Computed values

PBEsol gives PbSi3C3Sn (space group P3m1) a unit-cell volume of 126.3 Å³ and a number of formula units Z of 1.

PBEsol gives FeRhAl2 (space group P4/mmm) a volume of the conventional unit cell of 49.10 Å³ and a number of atoms in the cell of 4.